Computed values

formula & space group & method & remark & result \\
\hline
Ge3Si & P-4m2 & GFN1-xTB (tight binding) & - & volume of the conventional unit cell (4 atoms) 94.88 Å³ \\
orthorhombic silicon disulfide & - & HSE & - & volume of the conventional unit cell (Z = 4) 381.7 Å³; volume per atom 31.81 Å³ \\
InGaN2 & R3m & GGA-PBEsol & - & volume of the conventional unit cell (hexagonal axes) 161.1 Å³; number of formula units Z 3 \\
C7H9NO2Se & P1 & r²SCAN+D3(BJ) & doubtful: the cell isn't fully relaxed & volume of the conventional unit cell 388.1 Å³; number of formula units Z 2; volume per atom 9.702 Å³ \\
rock-salt lanthanum monosulfide & Fm-3m & PET-OMAD-S (machine-learned potential) & - & volume of the conventional unit cell (8 atoms) 197.6 Å³; volume per atom 24.70 Å³ \\
TaAu5 & P-62m & PET-OMAD-S (machine-learned potential) & - & volume of the conventional unit cell (Z = 1) 101.0 Å³ \\
Ag2CdGeSeS3 & Cm & HSE & - & volume of the conventional unit cell (16 atoms) 384.6 Å³ \\
IrAgCu2Al4 & P3m1 & r²SCAN & - & volume of the conventional unit cell 119.6 Å³; number of atoms in the cell 8; volume per atom 14.95 Å³ \\
xenon (Xe) & Im-3m & rVV10 & - & volume of the conventional unit cell (2 atoms) 111.1 Å³ \\
W3Nb3Al2C4 & P3m1 & r²SCAN & - & volume of the conventional unit cell (Z = 1) 155.1 Å³ \\
AcBeGe & I41md & r²SCAN & - & volume of the conventional unit cell 275.3 Å³; number of atoms in the cell 12; volume per atom 22.94 Å³ \\
Pb3SnHgS5 & R3m & r²SCAN & - & volume of the conventional unit cell (hexagonal axes, 30 atoms) 750.4 Å³ \\
Sr3CdO4 & Pm-3m & HSE & - & volume of the conventional unit cell (Z = 1) 128.6 Å³ \\
ZrICl & Cm & vdW-DF3-opt1 & - & volume of the conventional unit cell 333.7 Å³; number of atoms in the cell 12 \\
wurtzite aluminum antimonide & - & CHGNet 0.3.0 (machine-learned potential) & - & volume of the conventional unit cell 119.9 Å³; number of formula units Z 2 \\
ScHfAu4 & P4/mmm & r²SCAN & - & volume of the conventional unit cell 109.8 Å³; number of formula units Z 1 \\